Computed values

Ga6Sb3SeS2 (C2/m); DFT (r2SCAN); cell volume V (24 atoms) 509.1 Å³; volume per atom 21.21 Å³
Sn<sub>6</sub>Cu<sub>6</sub>Sc<sub>5</sub>Cs<sub>2</sub> (No. 156); r2SCAN+rVV10; cell volume V 475.2 Å³; number of formula units Z 1
Pa2InSb (I4/mmm); DFT (r2SCAN); cell volume V (8 atoms) 208.8 Å³
SnMn<sub>2</sub>S<sub>4</sub> (No. 65); DFT (r2SCAN); cell volume V 281.6 Å³; number of atoms in the cell 14